First-principles data

Sr3CrTi2O9 (space group C2/m) | r2SCAN+U | field gradient Vzz (Cr) -8.04 ×10²¹ V/m² | field gradient's asymmetry (Cr) 0.03 | quadrupole coupling size (Cr) 29.2 MHz | highest NQR line (Cr) 14.6 MHz | field gradient Vzz (Ti) -1.15 ×10²¹ V/m² | field gradient's asymmetry (Ti) 0.12
rhombohedral AgNi₈Sc₃ (space group R3m) | DFT (r2SCAN) | field gradient Vzz (Ag) 0.45 ×10²¹ V/m² | field gradient's asymmetry (Ag) 0.00
tetragonal BiAgMg₂ (space group P4/mmm) | DFT (r2SCAN) | field gradient Vzz (Mg) -0.51 ×10²¹ V/m² | field gradient's asymmetry (Mg) 0.13 | quadrupole coupling size (Mg) 2.45 MHz | highest NQR line (Mg) 0.731 MHz | field gradient Vzz (Ag) -1.57 ×10²¹ V/m² | field gradient's asymmetry (Ag) 0.00
trigonal GaCo₂Li₃O₆ (space group P3̄m1) | r2SCAN+U | field gradient Vzz (Co) -0.39 ×10²¹ V/m² | field gradient's asymmetry (Co) 0.00 | quadrupole coupling size (Co) 4.01 MHz | highest NQR line (Co) 0.860 MHz | field gradient Vzz (Ga) 0.75 ×10²¹ V/m² | field gradient's asymmetry (Ga) 0.00
TiNiPt2 (space group P4/mmm) | DFT (r2SCAN) | field gradient Vzz (Ti) -1.16 ×10²¹ V/m² | field gradient's asymmetry (Ti) 0.00 | quadrupole coupling size (Ti) 6.91 MHz | highest NQR line (Ti) 1.48 MHz | field gradient Vzz (Ni) -2.76 ×10²¹ V/m² | field gradient's asymmetry (Ni) 0.00
tetragonal Al₅TiSc₄ (space group P4/mmm) | DFT (r2SCAN) | field gradient Vzz (Ti) 1.06 ×10²¹ V/m² | field gradient's asymmetry (Ti) 0.00 | quadrupole coupling size (Ti) 6.34 MHz | highest NQR line (Ti) 1.36 MHz
orthorhombic In₂Te₂S (space group Imm2) | r2SCAN+rVV10 | field gradient Vzz (In) -9.60 ×10²¹ V/m² | field gradient's asymmetry (In) 0.05 | quadrupole coupling size (In) 179 MHz | highest NQR line (In) 29.9 MHz | field gradient Vzz (Te) -20.1 ×10²¹ V/m² | field gradient's asymmetry (Te) 0.34
cubic Al₄ScSr (space group F4̄3m) | DFT (r2SCAN) | field gradient Vzz (Sr) 0.00 ×10²¹ V/m² | field gradient Vzz (Sc) 0.00 ×10²¹ V/m² | field gradient Vzz (Al) 0.72 ×10²¹ V/m² | field gradient's asymmetry (Al) 0.00 | quadrupole coupling size (Al) 2.55 MHz | highest NQR line (Al) 0.765 MHz